DFT results

KPb2IrO6 (No. 58); r2SCAN meta-GGA; E_above_hull: 31 meV per atom; crystal binding energy relative to isolated atoms: 4.23 eV per atom; D(E_F): 0.19 per eV per atom; Sommerfeld constant without mass enhancement: 4.5 mJ/(mol K²); ρ_calc: 8.23 g/cm³; formation energy with SOC: -1.115 eV per atom
La5RhSe4 (No. 139); r2SCAN+rVV10; E_above_hull: 31 meV per atom; crystal binding energy relative to isolated atoms: 5.72 eV per atom; D(E_F): 0.61 per eV per atom; Sommerfeld constant without mass enhancement: 14.3 mJ/(mol K²); ρ_calc: 6.64 g/cm³